Task: estimate the r2SCAN+U result for SrNi2V2O8 [#110].
Answer: ab-plane hole mass 15 m0 and hole effective mass along the c axis 16 m0

Q: What does r2SCAN meta-GGA give for BaCu2F8 [I422]?
A: The ΔE_hull is 90 meV/atom, the cohesive energy (E_coh) is 3.84 eV atom⁻¹ and the crystallographic density Dx is 3.87 g/cm^3.

Q: What does r2SCAN+rVV10 give for KSiAs [#186]?
A: The heat of formation is -0.3 eV atom⁻¹.

Task: estimate the PBEsol+DMFT at 600 K with a fixed double counting result for Ti6MnSb [#200] (double counting: fixed, bands: pbesol, kelvin: 600).
Answer: magnetic-ion contribution to the states at the poorer edge of the DMFT gap (0 if there is no gap or a wide band sets it) 0.00 %

Task: estimate the r2SCAN meta-GGA result for BaAu11Sn [#12].
Answer: electron occupation of the 5p subshell per barium atom 6.0, normalized first moment of the occupied Ba 5p projected density of states about EF -13.61 eV, electron occupation of the 5d subshell per gold atom 9.8, normalized first moment of the occupied Au 5d projected density of states about EF -4.41 eV, electron occupation of the 5s subshell per tin atom 1.6 and normalized first moment of the occupied Sn 5s projected density of states about EF -8.05 eV

Task: estimate the r2SCAN meta-GGA result for RbGe3NbO9 [P-6c2].
Answer: in-plane (ab) electron effective mass 4.8 m0 and me* along c 0.65 m0

Q: What does r2SCAN+rVV10 give for Sr3ZnO [#221]?
A: The shortest Sr–O distance is 2.57 Å and the shortest Sr–Zn distance is 3.63 Å.

Q: What does r2SCAN meta-GGA give for SnO(SO4) [#15] (temp. 300 K)?
A: The cubic anharmonic force as a percentage of the harmonic force at classical thermal displacements is 13.